Computed values

indium arsenide InAs by PET-MAD-S 1.6 (machine-learned potential) -> unit cell volume 227.3 Å³, number of formula units Z 4